(NH4)2Te in Fm-3m; r2SCAN+D4; magnetic moment: 0.00 μB/formula unit
Fe3NiP2 in Pmm2; r2SCAN meta-GGA (remark: the magnetic order is undecided); net moment per formula unit: 0.00 μB
MnFe2 in #65; DFT (PBE) (remark: another spin order may be lower); net magnetisation per formula unit: 5.20 Bohr magnetons
L12 MnNi3; DFT (PBEsol); total magnetic moment: 4.53 μB per formula unit
Cs2UI4Br2 in #139; TPSSh (remark: other calculations of this phase find no net moment); total spin moment: 2.00 μB/formula unit
CsHfO2F in #123; HSEsol; total magnetic moment: 0.00 μB/formula unit
BaZnOTe in P63mc; r2SCAN meta-GGA; total spin moment: 0.00 μB/formula unit
alpha-BiB3O6 in C2; r2SCAN+D4; magnetic moment per formula unit: 0.00 μB